DFT results

Q: What does PBEsol give for AlB3Sb4 (space group P-43m)?
A: The cell volume V is 165.3 Å³ and the number of formula units Z is 1.